La2NiGeO6 (space group C2/m, no. 12) by r2SCAN+U => elastic constant (C44) 53.3 GPa, elastic constant (C55) 84.6 GPa, elastic constant (C66) 20.2 GPa, elastic constant (C15) -10.3 GPa, elastic constant (C25) -2.3 GPa, elastic constant (C35) -18.4 GPa
BaCu(SO4)2 (space group P-1, no. 2) by DFT (r2SCAN) => elastic constant (C44) 29.5 GPa, elastic constant (C55) 37.8 GPa, elastic constant (C66) 37.7 GPa, elastic constant (C14) -13.8 GPa, elastic constant (C15) -2.3 GPa, elastic constant (C16) 4.0 GPa